Simulation summary

| Compound | Space group | Functional | Remark | Result |
|---|---|---|---|---|
| spinel cadmium aluminate | Fd-3m | LDA | - | volume of the unit cell 573.8 Å³; number of atoms in the cell 56 |
| trigonal Al2BiTe2 | P-3m1 | r2SCAN+D4 | - | volume of the unit cell 332.2 Å³; number of atoms in the cell 10 |
| monoclinic S5Ta2 | C2/m | PBE+D3(BJ) | - | volume of the unit cell (Z = 2) 282.0 Å³; volume per atom 20.14 Å³ |
| rhombohedral strontium arsenate | R-3m | r2SCAN+rVV10 | - | volume of the unit cell (hexagonal axes, 39 atoms) 534.7 Å³ |
| tetragonal Fe2OsRuSn2Zr2 | P-42m | PBEsol | - | volume of the unit cell 250.2 Å³; number of atoms in the cell 16; volume per atom 15.64 Å³ |
| orthorhombic AgLaPbSeTe2 | Cmcm | HSE06 | - | volume of the unit cell 723.8 Å³; number of atoms in the cell 24; volume per atom 30.16 Å³ |
| Na4Cu2GeSbS2 | I4/mmm | vdW-DF3-opt2 | - | volume of the unit cell (Z = 2) 397.8 Å³ |
| La2GaCu3O6 | C2/m | HSE06 | - | volume of the unit cell 371.2 Å³; number of atoms in the cell 24 |
| orthorhombic Cd2HgS2Se2Zn | Pmm2 | OFR2 | - | volume of the unit cell 201.3 Å³; number of formula units Z 1; volume per atom 25.16 Å³ |
| rocksalt scandium antimonide | - | r2SCAN | - | volume of the unit cell 203.5 Å³; number of atoms in the cell 8 |
| trigonal Mn2O6Pb | P-31m | HSE06 | not the ground state | volume of the unit cell (Z = 1) 94.79 Å³ |
| Ti2Si3O10 | Fdd2 | r2SCAN | - | volume of the unit cell (Z = 8) 1456 Å³ |